DFT results

formula & symmetry & functional & result \\
\hline
Ac4CoBr5 & Immm & r²SCAN+rVV10 & cobalt electric field gradient (Vzz) 3.85 ×10²¹ V/m²; EFG asymmetry parameter η at the Co site 0.33; modulus of the cobalt nuclear quadrupole coupling e²Qq/h 39.1 MHz; highest Co NQR frequency 8.29 MHz \\
MgZr2C (magnesium zirconium carbide) & R-3m & r²SCAN & magnesium electric field gradient (Vzz) -1.84 ×10²¹ V/m²; EFG asymmetry parameter η at the Mg site 0.00; modulus of the magnesium nuclear quadrupole coupling e²Qq/h 8.86 MHz; highest Mg NQR frequency 2.66 MHz; zirconium electric field gradient (Vzz) 6.66 ×10²¹ V/m²; EFG asymmetry parameter η at the Zr site 0.00 \\
CsK2TlBr4 (cesium potassium thallium bromide) & P2/m & r²SCAN+rVV10 & cesium electric field gradient (Vzz) 2.65 ×10²¹ V/m²; EFG asymmetry parameter η at the Cs site 0.90; modulus of the cesium nuclear quadrupole coupling e²Qq/h 0.219 MHz; highest Cs NQR frequency 0.043 MHz; thallium electric field gradient (Vzz) -2.56 ×10²¹ V/m²; EFG asymmetry parameter η at the Tl site 0.44 \\
intermetallic Zr4RhPd & P4/mcc & r²SCAN & palladium electric field gradient (Vzz) -4.98 ×10²¹ V/m²; EFG asymmetry parameter η at the Pd site 0.00; modulus of the palladium nuclear quadrupole coupling e²Qq/h 79.5 MHz; highest Pd NQR frequency 23.9 MHz \\
intermetallic LaAgAuAl2 & I-4m2 & r²SCAN & aluminum electric field gradient (Vzz) 0.41 ×10²¹ V/m²; EFG asymmetry parameter η at the Al site 0.99; modulus of the aluminum nuclear quadrupole coupling e²Qq/h 1.44 MHz; highest Al NQR frequency 0.381 MHz \\
Li4CuNBr2 & Immm & r²SCAN & bromine electric field gradient (Vzz) 3.67 ×10²¹ V/m²; EFG asymmetry parameter η at the Br site 0.57; modulus of the bromine nuclear quadrupole coupling e²Qq/h 27.4 MHz; highest Br NQR frequency 14.4 MHz \\
intermetallic Y3ScPd4 & Pmmm & r²SCAN & scandium electric field gradient (Vzz) -0.88 ×10²¹ V/m²; EFG asymmetry parameter η at the Sc site 0.97; modulus of the scandium nuclear quadrupole coupling e²Qq/h 4.71 MHz; highest Sc NQR frequency 0.907 MHz \\
intermetallic La2Au4SnBi & P-3m1 & r²SCAN & lanthanum electric field gradient (Vzz) 1.43 ×10²¹ V/m²; EFG asymmetry parameter η at the La site 0.00; modulus of the lanthanum nuclear quadrupole coupling e²Qq/h 7.14 MHz; highest La NQR frequency 1.53 MHz; tin electric field gradient (Vzz) -10.8 ×10²¹ V/m²; EFG asymmetry parameter η at the Sn site 0.00 \\
Ti6SiBi2 & P-62m & r²SCAN & silicon electric field gradient (Vzz) -2.10 ×10²¹ V/m²; EFG asymmetry parameter η at the Si site 0.01; bismuth electric field gradient (Vzz) 9.17 ×10²¹ V/m²; EFG asymmetry parameter η at the Bi site 0.01; modulus of the bismuth nuclear quadrupole coupling e²Qq/h 93.6 MHz; highest Bi NQR frequency 15.6 MHz \\
ordered RuGe0.5Si0.5 & P4/mmm & r²SCAN & ruthenium electric field gradient (Vzz) 0.70 ×10²¹ V/m²; EFG asymmetry parameter η at the Ru site 0.85; modulus of the ruthenium nuclear quadrupole coupling e²Qq/h 7.75 MHz; highest Ru NQR frequency 2.10 MHz; germanium electric field gradient (Vzz) -0.40 ×10²¹ V/m²; EFG asymmetry parameter η at the Ge site 0.00 \\
MoCr5Ge2 (molybdenum chromium germanide) & P-4m2 & r²SCAN & molybdenum electric field gradient (Vzz) 5.08 ×10²¹ V/m²; EFG asymmetry parameter η at the Mo site 0.03; modulus of the molybdenum nuclear quadrupole coupling e²Qq/h 2.70 MHz; highest Mo NQR frequency 0.811 MHz; germanium electric field gradient (Vzz) -2.08 ×10²¹ V/m²; EFG asymmetry parameter η at the Ge site 0.52 \\
Sb5O7I & P-62c & r²SCAN+rVV10 & iodine electric field gradient (Vzz) -2.05 ×10²¹ V/m²; EFG asymmetry parameter η at the I site 0.00; modulus of the iodine nuclear quadrupole coupling e²Qq/h 34.1 MHz; highest I NQR frequency 10.2 MHz \\